First-principles data

According to r2SCAN+U, triclinic MnIn$_2$GaO$_6$ (space group P1) has a d ln μ/d ln V of the magnetic moment μ of 0.26 and a modulus of hydrostatic compression of 166 GPa.

At the r2SCAN+U+rVV10 level, monoclinic CoAu$_2$F$_8$ (space group C2/m) shows a d ln μ/d ln V of the magnetic moment μ of -0.01 and a modulus of hydrostatic compression of 65.1 GPa.

At the DFT-r2SCAN level, tetragonal MoMnRh$_2$ (space group I4/mmm) shows a d ln μ/d ln V of the magnetic moment μ of 1.15 and a modulus of hydrostatic compression of 215 GPa.

At the DFT-r2SCAN level, Zn2Au4Ce (space group I4/mmm) shows a d ln μ/d ln V of the magnetic moment μ of 0.95 and a modulus of hydrostatic compression of 111 GPa.

At the DFT-r2SCAN level, tetragonal MnPd$_2$Cu (space group P4/mmm) shows a d ln μ/d ln V of the magnetic moment μ of 0.16 and a modulus of hydrostatic compression of 156 GPa.

According to DFT-r2SCAN, monoclinic Ca$_2$ZrRuO$_6$ (space group P2$_1$/c) has a d ln μ/d ln V of the magnetic moment μ of 0.07 and a modulus of hydrostatic compression of 176 GPa.

At the DFT-r2SCAN level, tetragonal Co$_4$PdGa$_5$ (space group P4/mmm) shows a d ln μ/d ln V of the magnetic moment μ of 2.13 and a modulus of hydrostatic compression of 177 GPa.

According to DFT-r2SCAN, hexagonal Zr$_3$CoNiRhAl$_3$ (space group P$\bar{6}$) has a d ln μ/d ln V of the magnetic moment μ of 4.29 and a modulus of hydrostatic compression of 148 GPa.

According to r2SCAN+rVV10, rhombohedral Ta$_3$WSeS$_7$ (space group R3m) has a d ln μ/d ln V of the magnetic moment μ of 1.80 and a modulus of hydrostatic compression of 39.2 GPa.

At the DFT-r2SCAN level, tetragonal Sc$_9$MgHf$_2$ (space group P4/mmm) shows a d ln μ/d ln V of the magnetic moment μ of 2.43 and a modulus of hydrostatic compression of 58.9 GPa.

According to r2SCAN+rVV10, tetragonal KMnTe$_2$ (space group I$\bar{4}$m2) has a d ln μ/d ln V of the magnetic moment μ of 0.33 and a modulus of hydrostatic compression of 25.9 GPa.

At the DFT-r2SCAN level, monoclinic CaCuF$_6$ (space group C2/m) shows a d ln μ/d ln V of the magnetic moment μ of 0.31 and a modulus of hydrostatic compression of 31.6 GPa.